Computed values

Task: estimate the GGA-PBEsol result for CrZrN2 [P4/mmm] (remark: another spin order may be lower).
Answer: magnetic moment 2.86 μB/formula unit

Q: What does r2SCAN meta-GGA give for Fe2NiPd [P4/mmm]?
A: The total spin moment per formula unit is 7.01 μB.

Q: What does r2SCAN meta-GGA give for Zn15Co2La2 [R-3m]?
A: The magnetic moment per formula unit is 0.00 μB.

Task: estimate the r2SCAN meta-GGA result for Mo3BaN6 [P-62m] (remark: the magnetic order is undecided).
Answer: magnetic moment 0.00 μB/formula unit

Q: What does r2SCAN meta-GGA give for MoZr2C2P [R3m]?
A: The magnetic moment is 0.00 μB per formula unit.

Q: What does r2SCAN meta-GGA give for Pt6Ir2V [P-31m]?
A: The net moment per formula unit is 0.03 μB.

Q: What does optB88-vdW give for SnMn3O [P-4m2]?
A: The total magnetic moment is 0.00 μB/formula unit.

Q: What does MS2 give for zincblende CuF?
A: The magnetic moment per formula unit is 0.09 μB.